DFT results

Q: What does r²SCAN give for La2PdGe (space group Amm2)?
A: The 4s orbital population per Ge atom (occupied states) is 1.4, the occupied Ge 4s band centre relative to E_F is -8.05 eV, the 4p orbital population per Ge atom (occupied states) is 3.0 and the occupied Ge 4p band centre relative to E_F is -1.74 eV.

Q: What does r²SCAN give for La2Ni4GaGe3 (space group P-4m2)?
A: The 4s orbital population per Ga atom (occupied states) is 1.2, the occupied Ga 4s band centre relative to E_F is -6.50 eV, the 4p orbital population per Ga atom (occupied states) is 2.2, the occupied Ga 4p band centre relative to E_F is -3.28 eV, the 4s orbital population per Ge atom (occupied states) is 1.4 and the occupied Ge 4s band centre relative to E_F is -8.89 eV.

Task: estimate the r²SCAN result for PdPtSbO6 (space group C2/c).
Answer: 5p orbital population per Sb atom (occupied states) 1.0, centre of gravity of the occupied Sb 5p states with respect to the top of the valence band -5.88 eV, 2p orbital population per O atom (occupied states) 4.9 and centre of gravity of the occupied O 2p states with respect to the top of the valence band -3.97 eV

Task: estimate the r²SCAN result for Yb5Sn3 (space group I4/mcm).
Answer: 5d orbital population per Yb atom (occupied states) 1.6, occupied Yb 5d band centre relative to E_F -2.54 eV, 4f orbital population per Yb atom (occupied states) 13.8, occupied Yb 4f band centre relative to E_F -0.33 eV, 5s orbital population per Sn atom (occupied states) 1.2 and occupied Sn 5s band centre relative to E_F -7.34 eV

Task: estimate the r²SCAN result for MoGaAl4 (space group Cmc21).
Answer: 4d orbital population per Mo atom (occupied states) 5.7, occupied Mo 4d band centre relative to E_F -2.16 eV, 4s orbital population per Ga atom (occupied states) 1.0, occupied Ga 4s band centre relative to E_F -6.82 eV, 4p orbital population per Ga atom (occupied states) 2.2 and occupied Ga 4p band centre relative to E_F -4.06 eV

Q: What does r2SCAN+rVV10 give for C16H14N2O10 (space group P-1)?
A: The 2p orbital population per N atom (occupied states) is 3.2 and the centre of gravity of the occupied N 2p states with respect to the top of the valence band is -4.09 eV.

Task: estimate the r²SCAN result for LaIr2Al9 (space group I41/amd).
Answer: 3p orbital population per Al atom (occupied states) 2.1 and occupied Al 3p band centre relative to E_F -4.35 eV

Task: estimate the r²SCAN result for AgMnAsS3 (space group P4322).
Answer: 4d orbital population per Ag atom (occupied states) 9.9, centre of gravity of the occupied Ag 4d states with respect to the top of the valence band -3.25 eV, 3d orbital population per Mn atom (occupied states) 5.3, centre of gravity of the occupied Mn 3d states with respect to the top of the valence band -2.97 eV, 4s orbital population per As atom (occupied states) 1.8 and centre of gravity of the occupied As 4s states with respect to the top of the valence band -10.83 eV

Task: estimate the r²SCAN result for Co2AlGe (space group P4/mmm).
Answer: 3d orbital population per Co atom (occupied states) 8.1, occupied Co 3d band centre relative to E_F -2.09 eV, 3p orbital population per Al atom (occupied states) 2.3, occupied Al 3p band centre relative to E_F -4.60 eV, 4s orbital population per Ge atom (occupied states) 1.3 and occupied Ge 4s band centre relative to E_F -10.26 eV

Task: estimate the r²SCAN result for NaGdFeH6 (space group F-43m).
Answer: 1s orbital population per H atom (occupied states) 1.2 and centre of gravity of the occupied H 1s states with respect to the top of the valence band -3.46 eV

Q: What does r²SCAN give for LiAs (space group P21/c)?
A: The 4s orbital population per As atom (occupied states) is 1.7, the centre of gravity of the occupied As 4s states with respect to the top of the valence band is -10.84 eV, the 4p orbital population per As atom (occupied states) is 3.9 and the centre of gravity of the occupied As 4p states with respect to the top of the valence band is -3.00 eV.

Task: estimate the r2SCAN+U result for Tb2CuB8O16 (space group P21/c).
Answer: 2p orbital population per O atom (occupied states) 4.9 and centre of gravity of the occupied O 2p states with respect to the top of the valence band -3.52 eV

Q: What does r2SCAN+U+rVV10 give for Fe2PdBr6Cl2 (space group P-3)?
A: The 3d orbital population per Fe atom (occupied states) is 5.9, the centre of gravity of the occupied Fe 3d states with respect to the top of the valence band is -5.80 eV, the 4d orbital population per Pd atom (occupied states) is 8.7, the centre of gravity of the occupied Pd 4d states with respect to the top of the valence band is -2.48 eV, the 4p orbital population per Br atom (occupied states) is 5.4 and the centre of gravity of the occupied Br 4p states with respect to the top of the valence band is -2.31 eV.

Q: What does r2SCAN+rVV10 give for Cs2Sc7CCl18 (space group R-3)?
A: The 5p orbital population per Cs atom (occupied states) is 6.0, the occupied Cs 5p band centre relative to E_F is -9.14 eV, the 3d orbital population per Sc atom (occupied states) is 1.5, the occupied Sc 3d band centre relative to E_F is -4.78 eV, the 2p orbital population per C atom (occupied states) is 3.6 and the occupied C 2p band centre relative to E_F is -2.86 eV.

Task: estimate the r²SCAN result for CaLaPdSi3 (space group Fmmm).
Answer: 3p orbital population per Si atom (occupied states) 3.1 and occupied Si 3p band centre relative to E_F -2.99 eV

Task: estimate the r²SCAN result for InCrZrS3 (space group Cmcm).
Answer: 3p orbital population per S atom (occupied states) 4.6 and occupied S 3p band centre relative to E_F -4.34 eV

Q: What does r²SCAN give for K2Cr2HAsO10 (space group P3221)?
A: The 3p orbital population per K atom (occupied states) is 6.0, the centre of gravity of the occupied K 3p states with respect to the top of the valence band is -10.39 eV, the 3d orbital population per Cr atom (occupied states) is 3.9, the centre of gravity of the occupied Cr 3d states with respect to the top of the valence band is -3.31 eV, the 1s orbital population per H atom (occupied states) is 0.4 and the centre of gravity of the occupied H 1s states with respect to the top of the valence band is -7.22 eV.

Q: What does r2SCAN+rVV10 give for KF·4H2O (space group P21/c)?
A: The 2p orbital population per F atom (occupied states) is 5.7 and the centre of gravity of the occupied F 2p states with respect to the top of the valence band is -1.85 eV.

Q: What does r2SCAN+U give for Ag3CoPd3O8 (space group C2/m)?
A: The 4d orbital population per Ag atom (occupied states) is 9.8, the occupied Ag 4d band centre relative to E_F is -3.37 eV, the 3d orbital population per Co atom (occupied states) is 7.2, the occupied Co 3d band centre relative to E_F is -3.09 eV, the 4d orbital population per Pd atom (occupied states) is 8.2 and the occupied Pd 4d band centre relative to E_F is -3.99 eV.

Task: estimate the r²SCAN result for La7CoAu2 (space group C2/c).
Answer: 5d orbital population per La atom (occupied states) 2.4, occupied La 5d band centre relative to E_F -1.29 eV, 4f orbital population per La atom (occupied states) 0.2, occupied La 4f band centre relative to E_F -1.13 eV, 3d orbital population per Co atom (occupied states) 7.9 and occupied Co 3d band centre relative to E_F -1.74 eV

Q: What does r²SCAN give for AgCd2GaO4 (space group I-42m)?
A: The 4d orbital population per Ag atom (occupied states) is 9.9, the occupied Ag 4d band centre relative to E_F is -1.92 eV, the 4d orbital population per Cd atom (occupied states) is 9.9, the occupied Cd 4d band centre relative to E_F is -7.13 eV, the 4s orbital population per Ga atom (occupied states) is 0.5 and the occupied Ga 4s band centre relative to E_F is -5.92 eV.

Q: What does r²SCAN give for GdBiO4 (space group P21/c)?
A: The 6p orbital population per Bi atom (occupied states) is 1.1, the centre of gravity of the occupied Bi 6p states with respect to the top of the valence band is -3.81 eV, the 2p orbital population per O atom (occupied states) is 4.9 and the centre of gravity of the occupied O 2p states with respect to the top of the valence band is -1.74 eV.

Q: What does r²SCAN give for TiV2Ru5B2 (space group P4/mbm)?
A: The 3d orbital population per Ti atom (occupied states) is 2.8, the occupied Ti 3d band centre relative to E_F is -2.53 eV, the 3d orbital population per V atom (occupied states) is 3.7, the occupied V 3d band centre relative to E_F is -1.95 eV, the 4d orbital population per Ru atom (occupied states) is 7.3 and the occupied Ru 4d band centre relative to E_F is -3.01 eV.

Q: What does r²SCAN give for PuOsB4 (space group Cmmm)?
A: The 6d orbital population per Pu atom (occupied states) is 2.4, the occupied Pu 6d band centre relative to E_F is -4.91 eV, the 5f orbital population per Pu atom (occupied states) is 5.3, the occupied Pu 5f band centre relative to E_F is -1.10 eV, the 5d orbital population per Os atom (occupied states) is 6.6 and the occupied Os 5d band centre relative to E_F is -3.65 eV.

Q: What does r²SCAN give for CaPdGaGe2 (space group I-4m2)?
A: The 4s orbital population per Ge atom (occupied states) is 1.3, the occupied Ge 4s band centre relative to E_F is -9.41 eV, the 4p orbital population per Ge atom (occupied states) is 3.1 and the occupied Ge 4p band centre relative to E_F is -3.71 eV.

Task: estimate the r²SCAN result for ordered Mg0.5Zn0.5Pd3 (space group P4/mmm).
Answer: 4d orbital population per Pd atom (occupied states) 9.4, occupied Pd 4d band centre relative to E_F -2.60 eV, 3d orbital population per Zn atom (occupied states) 10 and occupied Zn 3d band centre relative to E_F -6.96 eV

Q: What does r2SCAN+rVV10 give for Au3Bi5Sb (space group P31m)?
A: The 5s orbital population per Sb atom (occupied states) is 1.8, the occupied Sb 5s band centre relative to E_F is -9.08 eV, the 5p orbital population per Sb atom (occupied states) is 3.4 and the occupied Sb 5p band centre relative to E_F is -2.91 eV.

Q: What does r2SCAN+rVV10 give for LiUPuSe4 (space group Imma)?
A: The 4p orbital population per Se atom (occupied states) is 4.5 and the occupied Se 4p band centre relative to E_F is -2.92 eV.

Q: What does r2SCAN+rVV10 give for C7H9BrCuN (space group C2/c)?
A: The 2p orbital population per C atom (occupied states) is 2.7, the centre of gravity of the occupied C 2p states with respect to the top of the valence band is -6.23 eV, the 4p orbital population per Br atom (occupied states) is 5.6 and the centre of gravity of the occupied Br 4p states with respect to the top of the valence band is -3.69 eV.

Q: What does r²SCAN give for ScPd2Au6 (space group C2/m)?
A: The 3d orbital population per Sc atom (occupied states) is 1.8, the occupied Sc 3d band centre relative to E_F is -3.18 eV, the 4d orbital population per Pd atom (occupied states) is 9.4, the occupied Pd 4d band centre relative to E_F is -2.65 eV, the 5d orbital population per Au atom (occupied states) is 9.7 and the occupied Au 5d band centre relative to E_F is -4.53 eV.

Q: What does r²SCAN give for Rb4HfO4 (space group P-1)?
A: The 4p orbital population per Rb atom (occupied states) is 6.0, the centre of gravity of the occupied Rb 4p states with respect to the top of the valence band is -9.89 eV, the 5d orbital population per Hf atom (occupied states) is 2.0, the centre of gravity of the occupied Hf 5d states with respect to the top of the valence band is -1.46 eV, the 2p orbital population per O atom (occupied states) is 5.2 and the centre of gravity of the occupied O 2p states with respect to the top of the valence band is -0.87 eV.

Q: What does r2SCAN+U give for CeAmZr2O7 (space group Imma)?
A: The 5f orbital population per Am atom (occupied states) is 6.3, the centre of gravity of the occupied Am 5f states with respect to the top of the valence band is -1.30 eV, the 4d orbital population per Zr atom (occupied states) is 1.7, the centre of gravity of the occupied Zr 4d states with respect to the top of the valence band is -5.42 eV, the 2p orbital population per O atom (occupied states) is 4.9 and the centre of gravity of the occupied O 2p states with respect to the top of the valence band is -4.42 eV.